DFT results

With r²SCAN+U (on a learned potential's structures, which DFT didn't relax again where its forces were small, with any size correction from that potential's own relaxations), we obtain for ZnNi4O5 (C2/m) (remark: here with no correction for the supercell's size) an O vacancy migration barrier along the lowest-energy path of 2.12 eV.